Simulation summary

Calculations on Na2PdH2 (space group I4/mmm) with DFT-PBEsol yield a unit cell volume (Z = 2) of 139.6 Å³ and a volume per atom of 13.96 Å³.
With DFT-PBE, we obtain for ordered CdS0.6Se0.2Te0.2 (space group R3m, no. 160) a unit cell volume (hexagonal axes) of 865.3 Å³ and a number of atoms in the cell of 30.
With DFT (r2SCAN), we obtain for As3Sc10Sn3 (space group P-62m, no. 189) a unit cell volume of 342.9 Å³, a number of formula units Z of 1 and a volume per atom of 21.43 Å³.
With DFT (r2SCAN), we obtain for N5TaY2Zn2 (space group R-3m, no. 166) a unit cell volume (hexagonal axes, Z = 3) of 380.1 Å³.
Calculations on CoPt2Rh (space group C2/m, no. 12) with DFT-PBE yield a unit cell volume of 114.8 Å³ and a number of formula units Z of 2.
Calculations on α-manganese bismuth with DFT (r2SCAN) yield a unit cell volume (4 atoms) of 97.28 Å³.
Calculations on AlGa2P3 (space group Cm, no. 8) with DFT-PBE yield a unit cell volume of 509.7 Å³ and a number of formula units Z of 4.
With vdW-DF3-opt2, we obtain for ordered Ge0.125Si0.875 (space group R-3m, no. 166) a unit cell volume (hexagonal axes, 24 atoms) of 533.4 Å³.
Calculations on Al2GaMo3Sb3 (space group Fmm2, no. 42) with r2SCAN+SOC yield a unit cell volume (36 atoms) of 615.6 Å³ and a volume per atom of 17.10 Å³.
Calculations on CdInMn (space group Pmmm, no. 47) with DFT-PBEsol yield a unit cell volume of 124.6 Å³ and a number of formula units Z of 2.
Calculations on BaLa2SnO6 (space group R-3) with DFT-PBEsol yield a unit cell volume (hexagonal axes, 30 atoms) of 503.6 Å³.
Calculations on ordered CsIn0.5Al0.5Br2Cl (space group I4/mmm, no. 139) with DFT-PBEsol yield a unit cell volume of 660.1 Å³ and a number of atoms in the cell of 20.
Calculations on GeNiPtSi (space group Pmc21, no. 26) with PET-MAD-S 1.6 (machine-learned potential) yield a unit cell volume of 113.6 Å³, a number of atoms in the cell of 8 and a volume per atom of 14.20 Å³.
With DFT (r2SCAN), we obtain for Nb14AlSn (space group P4/mmm) a unit cell volume (16 atoms) of 290.1 Å³.
With SevenNet-l3i5 (machine-learned potential), we obtain for NbWO5 (space group Amm2) a unit cell volume (Z = 2) of 201.2 Å³.
With r2SCAN+SOC, we obtain for ordered Ga0.25In0.75P0.75Sb0.25 (space group Cm, no. 8) a unit cell volume (16 atoms) of 423.2 Å³.
With PET-OMat-S (machine-learned potential), we obtain for BaScZn4 (space group Pmmm, no. 47) a unit cell volume of 134.0 Å³ and a number of formula units Z of 1.
Calculations on In2GaTe2Se (space group P-3m1) with DFT (r2SCAN) yield a unit cell volume (Z = 1) of 161.1 Å³ and a volume per atom of 26.85 Å³.
Calculations on trirutile-type nickel tantalate with rVV10 yield a unit cell volume (Z = 2) of 210.8 Å³.
Calculations on Cu3NiO5 (space group P-1, no. 2) with hybrid DFT (HSE06) yield a unit cell volume of 179.5 Å³ and a number of formula units Z of 2.
With DFT (r2SCAN), we obtain for scheelite zirconium germanate a unit cell volume (24 atoms) of 251.5 Å³.
With r2SCAN+rVV10, we obtain for AuK3N6 (space group P-3m1, no. 164) a unit cell volume of 228.4 Å³ and a number of atoms in the cell of 10.
With optB88-vdW, we obtain for C12H32N2O9 (space group C2, no. 5) a unit cell volume of 850.0 Å³, a number of atoms in the cell of 110 and a volume per atom of 7.728 Å³.
With DFT-PBEsol, we obtain for Si4Ti3Zr (space group Pmmm, no. 47) a unit cell volume of 119.9 Å³ and a number of formula units Z of 1.